First-principles data

[r2SCAN] cubic Au₂Sb in No. 225: unit-cell volume (Z = 4) = 276.0 Å³
[PBEsol] rhombohedral B₆C₆LaSc in No. 160: unit-cell volume (hexagonal axes) = 396.9 Å³, number of atoms in the cell = 42
[PET-OMat-S (machine-learned potential)] orthorhombic As₃GaIn₂ in No. 63 (remark: doubtful: it relaxed to a cell whose proportions differ from the given one's by over 8%): unit-cell volume = 639.9 Å³, number of formula units Z = 4
[r2SCAN+rVV10] hexagonal Al₂CuZn₃ in No. 194: unit-cell volume (Z = 2) = 169.4 Å³